Calculated properties

At the r2SCAN meta-GGA level, orthorhombic ordered PbHgSe0.5Te1.5 (Pmm2, No. 25) shows a theoretical density of 8.709 g cm⁻³, a mean NN distance of 3.034 Å, an a of 4.441 Å, a cell length b of 6.221 Å, a lattice parameter c of 8.815 Å and an average nearest-neighbor distance at the 6-coordinate Hg site of 3.084 Å. At the r2SCAN meta-GGA level, cubic MgCoIrAl (F-43m, No. 216) shows a bulk elastic modulus of 149 GPa. According to r2SCAN meta-GGA, the (0001) hexagonal BaGa(BO3)F2 surface (P63/m, No. 176) (F-terminated, with Ba beneath, from the bulk band edges) has a conduction band minimum below the vacuum level of 0.4 eV. According to MACE-MPA-0 (machine-learned potential), Sc3TiN4 (P2/c) (remark: without LO-TO splitting) has a highest phonon wavenumber at q = 0 (without LO–TO splitting) of 620 1/cm. At the r2SCAN+U level, Sr3Ga2O6 (R-3c) shows an enthalpy of formation of -2.7 eV per atom. At the HSE06 hybrid DFT level, In3AsSb2 (F222) shows an enthalpy of formation of 0.0 eV per atom. According to r2SCAN meta-GGA, Mg3Ag2In3 (R32) has a N_4d(EF) of Ag in states/(eV·Ag atom) of 0.056, a N_5s(EF) of In in states/(eV·In atom) of 0.13 and a N_5p(EF) of In in states/(eV·In atom) of 0.53. At the r2SCAN meta-GGA level, hexagonal Pd6GeSi2 (P-62m, No. 189) shows a ħω_p (intraband, unscreened) of 4.74 eV, an unscreened plasma energy (minimum over polarisation directions) of 4.32 eV, a lowest-energy plasmon of 16.06 eV, a total solar absorptance of an opaque surface of 45 %, a light transmittance τv of a 10 nm layer of 19 % and a width of the energy range where the principal components of Re ε differ in sign of 0.00 eV.